Simulation summary

Ni2In-type CaF2 | r2SCAN+rVV10 | density: 3.67 g/cm³ | energy above competing phases: 177 meV/atom | cohesive energy: 5.44 eV/atom [experiment: CaF2 (Fm-3m): cohesive energy = 370.6 kcal/mol; CaF2 (fluorite, Fm-3m): density = 3.2 g/cm³ (colorless)]
Zn15SnO16 (Cm), spin polarization neglected | B3LYP | calculated band gap: 2.19 eV
InGa2Te2 (Cm) | MACE-MPA-0 (machine-learned potential) | highest zone-centre vibration of the computed cell: 129.9 cm⁻¹ | energy of mixing from In3Te2 and Ga3Te2 in the R-3m structure: 5.252 meV/atom
BaNi2F6 (P-31m) | r2SCAN+U | Curie temperature: 0.56 K | mean field temperature: 2.1 K | Curie Weiss temperature: 2.1 K | magnon bandwidth: 1.3 meV
CsEu2I5 (P21/c) | r2SCAN+rVV10 | electron mass (along b): 0.96 m_e | electron mass (at 9° from c): 1.3 m_e | electron mass (at 9° from the normal to the bc plane): 1.5 m_e
LaRhPt (P-6m2) | DFT (r2SCAN) | formation energy: -0.91 eV/atom
Na3HCl2 (P-3m1) | PET-MAD-S 1.6+D3(BJ) (machine-learned potential) | formation energy: -1.52 eV/atom
EuTiO3 (Pm-3m) | hybrid DFT (HSE06) | calculated band gap: 0.62 eV